Simulation summary

Formula & Space group & Method & Result \\
\hline
Os3YB2 & P6/mmm & MACE-MPA-0 (machine-learned potential) & unit-cell volume (Z = 1) 80.76 Å³; volume per atom 13.46 Å³ \\
Ti3Bi4O12 & I4/mmm & r2SCAN meta-GGA & unit-cell volume 475.8 Å³; number of formula units Z 2; volume per atom 12.52 Å³ \\
HfSnO4 & P2/c & DFT (PBEsol) & unit-cell volume (Z = 2) 165.9 Å³ \\
ordered Hg0.5Zn0.5S & I-42d & r2SCAN meta-GGA & unit-cell volume (16 atoms) 359.7 Å³ \\
Co4Ga & I4/m & DFT (PBEsol) & unit-cell volume (Z = 2) 108.2 Å³; volume per atom 10.82 Å³ \\
ZrCrAgS4 & Imma & r2SCAN meta-GGA & unit-cell volume 575.7 Å³; number of atoms in the cell 28 \\
Cu2SrO3 & Cmmm & DFT-LDA & unit-cell volume 150.6 Å³; number of atoms in the cell 12 \\
InLuTe2 & R3m & r2SCAN+rVV10+SOC & unit-cell volume (hexagonal axes, 12 atoms) 388.8 Å³; volume per atom 32.40 Å³ \\
AgCuAl3 & I4mm & r2SCAN+D4 & unit-cell volume 149.1 Å³; number of atoms in the cell 10 \\
CuAgTiZr & P4mm & HSE06 hybrid DFT & unit-cell volume (Z = 1) 68.91 Å³ \\
Ni2C & Pnnm & DFT (PBEsol) & unit-cell volume (6 atoms) 55.32 Å³ \\
Li8Ag5 & I-43m & r2SCAN meta-GGA & unit-cell volume (52 atoms) 862.2 Å³ \\
Ca3NCl3 & Pm-3m & DFT (PBEsol) & unit-cell volume (7 atoms) 150.7 Å³; volume per atom 21.53 Å³ \\
AlBN2 & P3m1 & DFT (PBEsol) & unit-cell volume (Z = 2) 65.48 Å³ \\
ZrVCSn & Pmm2 & DFT (PBE) & unit-cell volume (Z = 1) 76.01 Å³; volume per atom 19.00 Å³ \\
CuRh2Pt & Cmmm & r2SCAN+SOC & unit-cell volume 109.8 Å³; number of formula units Z 2 \\